First-principles data

Crystal	Space group	System	Method	Remark	Result
O3 Pd1 Ra2	#71	-	r2SCAN meta-GGA	-	volume per atom 19 Å³ per atom
amorphous Y₂O₃	-	substitutional N impurity at the O site (N(O)), averaged over sites, E_F = E_VBM, relative to N₂ and O₂ molecules	r2SCAN meta-GGA	the same calculation in HSE06 failed its lab check; a learned potential made the glass	ΔE_f (charge state +1) 4.17 eV; ΔE_f (charge state 0) 5.53 eV; ΔE_f (charge state -1) 6.93 eV